DFT results

1. intermetallic ZrAuAl in F-43m, cubic: DFT-r2SCAN (remark: doubtful: two programs disagree under PBEsol) cell volume V (12 atoms) 248.9 Å³
2. Li3Ni3AgO8 (lithium nickel silver oxide) in R-3m, rhombohedral: DFT-PBEsol cell volume (hexagonal axes, 45 atoms) 418.8 Å³, volume per atom 9.307 Å³
3. IrSi in P213: WC cell volume (8 atoms) 106.5 Å³
4. Cd4ZnSeTe4 in R3m: SevenNet-l3i5 (machine-learned potential) volume of the unit cell (hexagonal axes) 1011 Å³, number of formula units Z 3
5. ScPt2Si (scandium platinum silicide) in Cmcm, orthorhombic: DFT-r2SCAN unit cell volume (16 atoms) 253.9 Å³, volume per atom 15.87 Å³
6. intermetallic LaIr2Ga2 in P4/nmm, tetragonal: DFT-PBEsol cell volume V (10 atoms) 186.8 Å³
7. intermetallic TaWCo4 in P-3m1, trigonal: DFT-r2SCAN cell volume 144.2 Å³, number of formula units Z 2
8. Ba3Zr2HfO9 (barium zirconium hafnium oxide) in P4/mmm, tetragonal: SevenNet-0 (machine-learned potential) unit cell volume (15 atoms) 228.2 Å³
9. Heusler TiCu2Al: DFT-HSE06 cell volume 216.6 Å³, number of atoms in the cell 16, volume per atom 13.54 Å³
10. Ag2Bi2ZrO4Se2 in I4/mmm: DFT-r2SCAN unit-cell volume (22 atoms) 366.0 Å³
11. YH3 (yttrium hydride) in Pm-3n, cubic: DFT-r2SCAN unit cell volume 70.16 Å³, number of formula units Z 2
12. delafossite CuRhO2 in R-3m, rhombohedral: DFT-PBEsol unit-cell volume (hexagonal axes) 138.4 Å³, number of formula units Z 3, volume per atom 11.53 Å³
13. intermetallic V4Re5 in I4/mmm, tetragonal: DFT-r2SCAN conventional cell volume (18 atoms) 251.2 Å³
14. Fe2Ir2O7 (iron iridium oxide) in Fd-3m, cubic: PET-OMat-S (machine-learned potential) (remark: not the ground state) volume of the unit cell (Z = 8) 943.4 Å³, volume per atom 10.72 Å³
15. intermetallic TaW2Al6 in C222, orthorhombic: OFR2 cell volume (Z = 2) 279.1 Å³, volume per atom 15.51 Å³
16. Ag2W6O19 (silver tungsten oxide) in Cmc2_1, orthorhombic: DFT-HSE06 unit cell volume (108 atoms) 1481 Å³, volume per atom 13.71 Å³
17. Si3Al5 in Cmmm, orthorhombic: DFT-r2SCAN conventional cell volume (Z = 2) 241.0 Å³
18. TaVCN in R-3m, rhombohedral: DFT-PBEsol unit cell volume (hexagonal axes, 24 atoms) 234.8 Å³, volume per atom 9.781 Å³
19. CaO2 (calcium oxide) in Immm, orthorhombic: DFT-PBEsol unit cell volume (6 atoms) 74.95 Å³
20. HfP2S6 in Fdd2, orthorhombic: DFT-r2SCAN cell volume (72 atoms) 1996 Å³
21. tetragonal GeAs: r2SCAN+rVV10 cell volume V 80.44 Å³, number of formula units Z 2
22. intermetallic Pt5Ag in P4/mmm, tetragonal: DFT-HSE06 volume of the unit cell (6 atoms) 92.90 Å³
23. Cs2NaInCl6 in Fm-3m: vdW-DF2 unit cell volume 1259 Å³, number of formula units Z 4
24. TaSi4C3Ge2 in P3m1, trigonal: rVV10 unit cell volume 147.1 Å³, number of formula units Z 1
25. Sr2WO5 (strontium tungsten oxide) in Pnma, orthorhombic: r2SCANh unit-cell volume 435.2 Å³, number of formula units Z 4, volume per atom 13.60 Å³
26. In5GaAs6 (indium gallium arsenide) in Cm, monoclinic: DFT-PBE cell volume V (Z = 2) 686.4 Å³
27. Mo2BP in P6_3/mmc, hexagonal: OFR2 volume of the conventional unit cell (8 atoms) 102.3 Å³
28. HgS (mercury sulfide) in P4_2/mnm, tetragonal: PET-OMAD-S (machine-learned potential) unit cell volume 212.8 Å³, number of formula units Z 4, volume per atom 26.60 Å³
29. Hf2ZrIn3 in Cmmm: r2SCAN+SOC volume of the conventional unit cell 258.1 Å³, number of formula units Z 2
30. intermetallic Pd2ZnBi in Fm-3m, cubic: DFT-PBE volume of the conventional unit cell (Z = 4) 289.7 Å³
31. Au4Cd2Sn3BiSb2 in I-42m, tetragonal: DFT (LDA) unit cell volume 581.8 Å³, number of formula units Z 2, volume per atom 24.24 Å³
32. intermetallic Mo3Ag in Pm-3m, cubic: DFT-PBEsol cell volume V 61.52 Å³, number of formula units Z 1, volume per atom 15.38 Å³